formula; symmetry; case; method; γel [mJ/(mol K²)]
Cu4AgNb; F-43m; -; PBEsol+DMFT; 6.276
GaPdMg2O6; R3; -; PBEsol+DMFT; 27.06
Rh3Ni5; Cmmm; -; PBEsol+DMFT; 51.264
Co4IrZr; F-43m; +1.5% strain applied along the [001] axis; PBEsol+DMFT; 94.68
ZnNi4; I4/m; (101) surface plane, 8.9 Å thick film; PBEsol+DMFT; 63.05
Fe3B; Pnma; -1% biaxial strain parallel to (010); PBEsol+DMFT; 40.28
GaCoMnNb; F-43m; (110) surface plane, 4.2 Å thick film; PBEsol+DMFT; 50.64
FeMn6Pd; Pmm2; -; PBEsol+DMFT; 41.928
Ni4TeS3; Pm; -0.75% uniaxial strain along [100]; PBEsol+DMFT; 17.712
NbZr2Sb; P4/mmm; -; PBEsol+DMFT; 6.288
Zr3MnAl3Si2; P-62m; -; PBEsol+DMFT; 10.728
NiY5Te4; I4/m; at the lattice parameters of Y5NiSe4; PBEsol+DMFT; 15.52
CoIrSc6; I4/mmm; -; PBEsol+DMFT; 37.392
Al3PtRu2; Cmmm; -; PBEsol+DMFT; 3.192
Al3MnLa; Pm-3m; -; PBEsol+DMFT; 5.095
Sn2Ru; I4/mcm; -; PBEsol+DMFT; 5.307
NbMo2WC4; Imm2; -; PBEsol+DMFT; 8.136
NiIr5; Pm; 4 GPa; PBEsol+DMFT; 19.710
Co7Ti; Fm-3m; -; PBEsol+DMFT; 62.752
Sc3CoAl3Ge2; P-62m; -; PBEsol+DMFT; 7.524
AlCuNiZr; P-3m1; -; PBEsol+DMFT; 6.144
WNiS4; P2/c; -; PBEsol+DMFT; 9.906
Ti5Te; Cmmm; -; PBEsol+DMFT; 32.376
L12 CoNi3; Pm-3m; -; PBEsol+DMFT; 112.48